Rh2Pt in Pnma, #62, dilute-limit Lu incorporation; r2SCAN meta-GGA; heat of solution of Lu -2.56 eV; heat of solution of Lu at saturation 1.79 eV; change of volume by one atom of Lu 7.4 Å³; binding energy of Lu with a vacancy 0.19 eV